When orthorhombic TaCu$_{2}$RbTe$_{4}$ (No. 28) (temperature: 300, bands: hse06, carriers: electrons, doping: 19) is calculated with r2SCAN's bands fitted to HSE06's (with spin-orbit coupling), the band-gap energy of the bands employed, from HSE06 with spin-orbit coupling (SOC) is 1.73 eV.
When monoclinic La$_{3}$Si$_{2}$O$_{8}$F (No. 15) is calculated with r2SCAN, the ⟨V$_{Bader}$⟩(La) is 18.3 Å^3, the ⟨V$_{Bader}$⟩(Si) is 2.7 Å^3, the ⟨V$_{Bader}$⟩(O) is 14.9 Å^3 and the ⟨V$_{Bader}$⟩(F) is 17.9 Å^3.
We ran r2SCAN on zinc blende GaAs (No. 216) (uniaxial strain ε = +1.5% along [001]) and found that its strain energy per atom is 1.367 meV atom⁻¹ and its uniaxial normal stress (compression negative) is 1.356 GPa.
When the (11-20) surface of Fe2CoNi (R3m) (6.2 Å film) is calculated with HSE06, the max. atomic spin moment m$_{s}$ is 3.289 μB.
We ran r2SCAN+U on O3-NaCoO2 (R-3m) (at 600 K) and found that its frequency at which the normalised accumulated lattice thermal conductivity reaches 50% is 166 cm^-1 and its frequency at which the normalised accumulated lattice thermal conductivity reaches 90% is 353 cm^-1.
When tetragonal PdCo$_{2}$Ti (No. 123) is calculated with r2SCAN + SOC, the m$_{orb}$(Co) for M ∥ c is 0.066 μB, the m$_{orb}$(Pd) for M ∥ c is -0.001 μB, the titanium orbital moment m$_{orb}$ for S ∥ a is -0.013 μB and the cobalt orbital moment m$_{orb}$ for S ∥ a is 0.056 μB.
We ran PBEsol + SOC on cubic TaTi$_{3}$N$_{4}$ (No. 221) and found that its ω$_{p}$ is 8.5 eV, its square root of the mean-square Fermi velocity is 0.80 ×10⁶ m/s, its density of states at the Fermi level for both spins is 0.42 per eV per atom, its λ$_{ep}$ is 0.96, its transport e-ph coupling strength (λ$_{tr}$) is 1.36 and its phonon energy ħω where cumulative λ$_{tr}$(ω) reaches λ$_{tr}$/2 is 24 meV.
We ran r2SCAN+rVV10 on CsRbMgI4 (#107) and found that its theoretical bandgap energy is 3.2 eV.